Calculations on tetragonal Sc2Co5InSi2 [P4/mbm] with r²SCAN yield a states at the Fermi level per eV per atom of its element (Sc 3d) of 0.40, a states at the Fermi level per eV per atom of its element (Co 3d) of 0.34, a states at the Fermi level per eV per atom of its element (In 5s) of 0.026, a states at the Fermi level per eV per atom of its element (In 5p) of 0.095 and a states at the Fermi level per eV per atom of its element (Si 3p) of 0.13.
With r²SCAN, we obtain for cubic BaRhIn [P213] a states at the Fermi level per eV per atom of its element (Ba 5d) of 0.36, a states at the Fermi level per eV per atom of its element (Rh 4d) of 0.42, a states at the Fermi level per eV per atom of its element (In 5s) of 0.072 and a states at the Fermi level per eV per atom of its element (In 5p) of 0.58.
With r2SCAN+rVV10, we obtain for monoclinic RhAuSb6 [C2/m] a states at the Fermi level per eV per atom of its element (Rh 4d) of 0.57, a states at the Fermi level per eV per atom of its element (Au 5d) of 0.27, a states at the Fermi level per eV per atom of its element (Sb 5s) of 0.096 and a states at the Fermi level per eV per atom of its element (Sb 5p) of 0.39.
Calculations on monoclinic KTe2I8 [C2/m] with r2SCAN+rVV10 yield a states at the Fermi level per eV per atom of its element (Te 5s) of 0.013, a states at the Fermi level per eV per atom of its element (Te 5p) of 0.21 and a states at the Fermi level per eV per atom of its element (I 5p) of 0.066.
With r2SCAN+U, we obtain for tetragonal BiMnO4 [I41md] a states at the Fermi level per eV per atom of its element (Mn 3d) of 0.19, a states at the Fermi level per eV per atom of its element (Bi 6s) of 0.082, a states at the Fermi level per eV per atom of its element (Bi 6p) of 0.013 and a states at the Fermi level per eV per atom of its element (O 2p) of 0.085.
With r2SCAN+rVV10, we obtain for rhombohedral MnInGaS4 [R3m] a states at the Fermi level per eV per atom of its element (Mn 3d) of 0.32, a states at the Fermi level per eV per atom of its element (In 5s) of 0.017, a states at the Fermi level per eV per atom of its element (In 5p) of 0.004, a states at the Fermi level per eV per atom of its element (Ga 4s) of 0.061, a states at the Fermi level per eV per atom of its element (Ga 4p) of 0.028 and a states at the Fermi level per eV per atom of its element (S 3p) of 0.11.
Calculations on monoclinic Pd4Pt2In [C2/m] with r²SCAN yield a states at the Fermi level per eV per atom of its element (Pd 4d) of 0.71, a states at the Fermi level per eV per atom of its element (Pt 5d) of 1.14, a states at the Fermi level per eV per atom of its element (In 5s) of 0.077 and a states at the Fermi level per eV per atom of its element (In 5p) of 0.15.
Calculations on tetragonal Rh5AuGa4 [P4/mmm] with r²SCAN yield a states at the Fermi level per eV per atom of its element (Rh 4d) of 0.44, a states at the Fermi level per eV per atom of its element (Au 5d) of 0.18, a states at the Fermi level per eV per atom of its element (Ga 4s) of 0.012 and a states at the Fermi level per eV per atom of its element (Ga 4p) of 0.083.